{"formula": "V9Pt", "sg": "R-3m", "case": "(0001) surface", "xc": "DFT (PBE)", "surface energy σ [J/m²]": 2.5}
{"formula": "WGeSi(110) slab", "sg": "I4mm, tetragonal", "case": "18.4 Å thick film", "xc": "DFT (PBE)", "remark": "doubtful: it includes the strain energy of another functional's geometry", "surface energy σ [J/m²]": 1.9}
{"formula": "Ir3Ge7", "sg": "Im-3m", "case": "(211) surface, another cut", "xc": "DFT (r2SCAN)", "surface energy σ [J/m²]": 1.1}
{"formula": "Mg3PdGe4O12(2-11) slab", "sg": "P1, triclinic", "xc": "DFT (r2SCAN)", "surface energy σ [J/m²]": 1.1}